Simulation summary

## orthorhombic NbO5P (Pna21, orthorhombic)
DFT (r2SCAN) results
least principal strain coefficient in a field along the polar axis: -18.8 pC/N
largest coupling of a shear thickness vibration: 8.0 %
largest transverse coefficient e31,f of a clamped film: 2.74 C/m²
largest harvesting figure e31,f²/ε: 6.8 GPa